Calculated properties

* MoB6O12 [R-3, No. 148]: r2SCAN+rVV10 cell volume (hexagonal axes) 613.3 Å³, number of atoms in the cell 57
* Rb5Li6B11O22 [C2, No. 5]: HSEsol conventional cell volume (88 atoms) 1071 Å³, volume per atom 12.17 Å³
* LaInGe [P-6m2]: PET-OMat-S (machine-learned potential) unit cell volume 80.14 Å³, number of atoms in the cell 3
* BaPt [R-3m, No. 166]: DFT-PBEsol cell volume V (hexagonal axes) 435.4 Å³, number of formula units Z 6, volume per atom 36.28 Å³
* MnNiSTe [P3m1, No. 156]: AM05 volume of the unit cell 65.12 Å³, number of formula units Z 1
* Lu2ScNb [Pmm2, No. 25]: PET-OMat-S (machine-learned potential) cell volume 98.05 Å³, number of atoms in the cell 4
* K2Pb2Se2S [C2/m]: r2SCAN+rVV10 conventional cell volume 459.6 Å³, number of atoms in the cell 14, volume per atom 32.83 Å³
* PbZnSTe [R3m, No. 160]: MACE-MPA-0 (machine-learned potential) unit cell volume (hexagonal axes, Z = 3) 369.4 Å³
* Ga2MoO6 [P42/mnm, No. 136]: DFT-PBE volume of the conventional unit cell 192.8 Å³, number of formula units Z 2, volume per atom 10.71 Å³
* Sc2Al [P63/mmc, No. 194]: MACE-MPA-0 (a learned potential that was trained on PBE), at its own relaxed structure and not DFT's cell volume 127.4 Å³, number of atoms in the cell 6
* Mo3S3Se2Te [Cm, No. 8]: GFN1-xTB (tight binding) (remark: doubtful: it relaxed to a cell whose proportions differ from the given one's by over 8%) cell volume (18 atoms) 339.1 Å³
* Na3HF2 [P-3m1]: hybrid DFT (HSE06) volume of the conventional unit cell (6 atoms) 77.14 Å³
* ZnHfN2 [P3m1, No. 156]: r2SCAN+rVV10 cell volume (4 atoms) 47.88 Å³
* Lu2AcS4 [Cmcm, No. 63]: DFT (r2SCAN) conventional cell volume 661.4 Å³, number of formula units Z 4
* FeRh5Zn2 [I4/mmm, No. 139]: DFT (r2SCAN) cell volume (16 atoms) 215.0 Å³, volume per atom 13.44 Å³
* SiP [C2/m]: r2SCAN+rVV10 unit cell volume 497.0 Å³, number of atoms in the cell 24, volume per atom 20.71 Å³
* HfWRuC [P-6m2, No. 187]: DFT-PBEsol volume of the unit cell (Z = 2) 108.5 Å³
* GaAl4BP6 [Cm, No. 8]: rMS-RPBEl cell volume V (Z = 2) 461.9 Å³, volume per atom 19.24 Å³
* Nb3Al8 [C2/m, No. 12]: DFT-PBE unit-cell volume (Z = 2) 357.0 Å³
* InGa5As2P4 [P1, No. 1]: PET-OMAD-S (machine-learned potential) unit cell volume 261.1 Å³, number of formula units Z 1
* HfTiInC [P63mc]: DFT-PBEsol unit cell volume 127.8 Å³, number of atoms in the cell 8
* AlYLu2O6 [R32, No. 155]: MACE-MPA-0 (machine-learned potential) volume of the conventional unit cell (hexagonal axes) 408.6 Å³, number of formula units Z 3, volume per atom 13.62 Å³
* ordered Mg0.25Cd0.75Te [Pm-3m, No. 221]: DFT-PBEsol volume of the conventional unit cell 214.6 Å³, number of atoms in the cell 8
* Na2BaUF8 [P1, No. 1]: r2SCAN+U volume of the unit cell 191.3 Å³, number of formula units Z 1
* Ta8Rh2GaSn [P422]: optPBE-vdW unit cell volume 215.3 Å³, number of atoms in the cell 12
* Hf4MgC2As [P-6m2, No. 187]: DFT (r2SCAN) unit-cell volume 136.2 Å³, number of formula units Z 1
* Li2CuPS4 [Aem2, No. 39]: hybrid DFT (HSE06) volume of the unit cell (Z = 4) 600.2 Å³
* ordered Ge0.5SiSn0.5C [Imm2, No. 44]: PET-OMAD-S (machine-learned potential) unit-cell volume 178.7 Å³, number of atoms in the cell 12
* SnSiS2F2 [Pmn21]: rev-vdW-DF2 unit-cell volume 245.8 Å³, number of formula units Z 2
* Cu2MgI4 [I-42m, No. 121]: HISS cell volume 466.0 Å³, number of atoms in the cell 14, volume per atom 33.28 Å³
* K2CoS2 [Ibam, No. 72]: r2SCAN+rVV10 unit cell volume (20 atoms) 501.4 Å³
* AlV2O6(OH) [Cmmm, No. 65]: DFT (r2SCAN) cell volume 792.0 Å³, number of atoms in the cell 44, volume per atom 18.00 Å³